[r²SCAN] Cr3 Mo3 Pb2 (#155) (remark: doubtful): unit-cell volume (hexagonal axes, Z = 3) = 406.5 Å³
[PET-MAD-S 1.6 (machine-learned potential)] YSc2In2N5 (Imm2): cell volume (20 atoms) = 249.4 Å³
[GGA-PBE] Al2 La1 O6 Sc1 (#44): cell volume (20 atoms) = 210.6 Å³
[r²SCAN] Ag1 La1 Pt1 Y1 (#216): unit cell volume (16 atoms) = 385.6 Å³
[SevenNet-0 (machine-learned potential)] CeCdCuO4 (I4mm): cell volume = 179.9 Å³, number of atoms in the cell = 14
[r²SCAN] Ba1 Pt5 (#191): volume of the unit cell (Z = 1) = 116.2 Å³
[HISS] Mn3ZnO4 (P-43m) (remark: not the ground state): cell volume (8 atoms) = 104.6 Å³
[r2SCAN-L] In2 N1 P1 (#160): unit-cell volume (hexagonal axes, Z = 6) = 492.3 Å³, volume per atom = 20.51 Å³